Simulation summary

At the r2SCAN level, Pd3Ag4Au (Immm) shows an interband ε2 (0.5 eV) of 37, an interband ε2 (0.75 eV) of 34, an interband ε2 (1 eV) of 20, an interband ε2 (1.25 eV) of 18, an interband ε2 (1.5 eV) of 16 and an interband ε2 (2 eV) of 13.

At the r2SCAN level, MnNi6Sn (#187) shows an interband ε2 (0.5 eV) of 63, an interband ε2 (0.75 eV) of 45, an interband ε2 (1 eV) of 49, an interband ε2 (1.25 eV) of 34, an interband ε2 (1.5 eV) of 29 and an interband ε2 (2 eV) of 21.

At the r2SCAN level, CoInAs (#31) shows an interband ε2 (3 eV) of 20 and an interband ε2 (5 eV) of 8.0.

According to r2SCAN, LaScAg2 (P4/mmm) has an interband ε2 (3 eV) of 8.2 and an interband ε2 (5 eV) of 5.5.